First-principles data

When tetragonal AlAg₃ in I4/mmm is calculated with r2SCAN meta-GGA, the position of the reflectivity dip is 440 nm and the minimum reflectance of the dip is 59 %.

When monoclinic Au₂Ca₃Sb₂ in C2/m is calculated with r2SCAN+rVV10, the position of the reflectivity dip is 670 nm and the minimum reflectance of the dip is 37 %.

We ran r2SCAN meta-GGA on trigonal Sn₂VNb₃C₂ in P3m1 and found that its position of the reflectivity dip is 480 nm and its minimum reflectance of the dip is 43 %.

We ran r2SCAN meta-GGA on hexagonal AlZn₂Pd in P6₃/mmc and found that its position of the reflectivity dip is 550 nm and its minimum reflectance of the dip is 46 %.

When tetragonal CuDySb₂ in P4/nmm is calculated with r2SCAN meta-GGA, the position of the reflectivity dip is 470 nm and the minimum reflectance of the dip is 46 %.

We ran r2SCAN meta-GGA on tetragonal InZrSc₂B in P4/mmm and found that its position of the reflectivity dip is 620 nm and its minimum reflectance of the dip is 44 %.

When orthorhombic Al₅Ru₆W in Cmmm is calculated with r2SCAN meta-GGA, the position of the reflectivity dip is 740 nm and the minimum reflectance of the dip is 36 %.

We ran r2SCAN meta-GGA on tetragonal ZnPdZr₄ in I422 and found that its position of the reflectivity dip is 460 nm and its minimum reflectance of the dip is 52 %.

When ikunolite (Bi4S3) in R-3m is calculated with r2SCAN+rVV10, the position of the reflectivity dip is 650 nm and the minimum reflectance of the dip is 39 %.

We ran r2SCAN meta-GGA on Ti3Rh4In in R-3m and found that its position of the reflectivity dip is 600 nm and its minimum reflectance of the dip is 45 %.

We ran r2SCAN meta-GGA on monoclinic Al₃Y₂Ge₂ in C2/m and found that its position of the reflectivity dip is 740 nm and its minimum reflectance of the dip is 56 %.

When tetragonal ZnRh₉Ti₂ in P4/mmm is calculated with r2SCAN meta-GGA, the position of the reflectivity dip is 510 nm and the minimum reflectance of the dip is 62 %.